DFT results

| Compound | Symmetry | Theory | Unit-cell volume [Å³] | Number of formula units Z |
|---|---|---|---|---|
| LaMoSbO6 | P21/m | DFT-r2SCAN | 311.9 | 2 |
| Tb3Fe7C2 | #194 | DFT-PBE | 320.6 | 2 |